Simulation summary

Task: estimate the DFT (PBE) result for LuCr5Al7 in Imm2.
Answer: unit cell volume 388.4 Å³ and number of formula units Z 2

Task: estimate the BEEF-vdW result for Cs2K2Cu3Ag in Pmm2.
Answer: unit cell volume (Z = 1) 326.5 Å³